Computed values

Within r²SCAN, the lead gold fluoride PbAu₂F₈ (space group I422, No. 97) is found to have a mass density of 6.76 g cm⁻³, an E_compound − E_competing phases of -64 meV atom⁻¹ and an atomisation energy per atom of 3.14 eV atom⁻¹.

Within r²SCAN, ZnIn₂SiN₄ (space group P2₁/c, No. 14) is found to have a mass density of 6.06 g cm⁻³, an E_compound − E_competing phases of 77 meV atom⁻¹ and an atomisation energy per atom of 4.22 eV atom⁻¹.

intermetallic Ti₅Mo (space group P-1, No. 2) was studied in r²SCAN, where its mass density equals 5.52 g cm⁻³, its E_compound − E_competing phases equals 33 meV atom⁻¹, its atomisation energy per atom equals 4.85 eV atom⁻¹ and its N(EF) equals 1.10 per eV per atom.

the titanium gold arsenide Ti₂Au₅As₂ (space group C2/m, No. 12) was studied in r2SCAN+rVV10, where its mass density equals 12.59 g cm⁻³, its E_compound − E_competing phases equals 281 meV atom⁻¹, its atomisation energy per atom equals 4.09 eV atom⁻¹ and its N(EF) equals 0.35 per eV per atom.

the tin tantalum oxide Sn₂TaO₆ (space group P2/c, No. 13) was studied in r2SCAN+rVV10, where its mass density equals 7.65 g cm⁻³, its E_compound − E_competing phases equals 55 meV atom⁻¹ and its atomisation energy per atom equals 5.91 eV atom⁻¹.

SnS2 (space group R-3m) was studied in r2SCAN+rVV10, where its mass density equals 4.34 g cm⁻³, its E_compound − E_competing phases equals -84 meV atom⁻¹ and its atomisation energy per atom equals 3.73 eV atom⁻¹. In the lab, SnS2 (P-3m1) shows a cohesive energy of 3.49 eV per atom (heats of formation). In the lab, SnS2 (hexagonal, P-3m1) shows a density of 4.5 g/cm³.

intermetallic SrGaSn (space group P6₃/mmc, No. 194) was studied in r²SCAN, where its mass density equals 5.38 g cm⁻³, its atomisation energy per atom equals 3.27 eV atom⁻¹ and its N(EF) equals 0.171 per eV per atom.

Within r²SCAN, amorphous Fe74B13Co7Nb6 (remark: a learned potential made the glass) is found to have a ρ of 7.66 g cm⁻³.

SrInGaO4 (space group P2/c) was studied in r²SCAN, where its mass density equals 5.61 g cm⁻³ and its atomisation energy per atom equals 4.87 eV atom⁻¹.

Within r²SCAN, MnGa2 (space group P4/mmm) is found to have a mass density of 6.60 g cm⁻³.

the sodium manganese oxide Na₄MnO₄ (space group Cmcm, No. 63) was studied in r2SCAN+U, where its mass density equals 2.86 g cm⁻³ and its E_compound − E_competing phases equals 130 meV atom⁻¹.

Li₄ZnTi₈V₄N₁₇ (space group I4/m, No. 87) was studied in r²SCAN, where its mass density equals 4.97 g cm⁻³, its atomisation energy per atom equals 5.68 eV atom⁻¹ and its N(EF) equals 0.202 per eV per atom.

Within r²SCAN, the lanthanum mercury oxide La₃HgO (space group Imma, No. 74) is found to have a mass density of 8.13 g cm⁻³, an E_compound − E_competing phases of -2 meV atom⁻¹, an atomisation energy per atom of 4.51 eV atom⁻¹ and a N(EF) of 0.54 per eV per atom.

Within r²SCAN, the copper cadmium chloride Cu₂CdCl₄ (space group P-42m, No. 111) is found to have a mass density of 3.865 g cm⁻³, a mean nearest-neighbour distance of 2.346 Å, a unit cell dimension a of 5.378 Å, a c lattice constant of 5.665 Å and a mean Cd-site bond distance (CN = 4) of 2.494 Å.

Within r²SCAN, the copper nickel oxide CuNi₂O₄ (space group Fd-3m, No. 227) is found to have a mass density of 6.09 g cm⁻³, an E_compound − E_competing phases of -15 meV atom⁻¹, an atomisation energy per atom of 4.51 eV atom⁻¹ and a N(EF) of 0.62 per eV per atom.

the potassium thallium aluminum fluoride KTl₂AlF₆ (space group Fm-3m, No. 225) was studied in r2SCAN+rVV10, where its mass density equals 6.17 g cm⁻³, its E_compound − E_competing phases equals -7 meV atom⁻¹ and its atomisation energy per atom equals 4.47 eV atom⁻¹.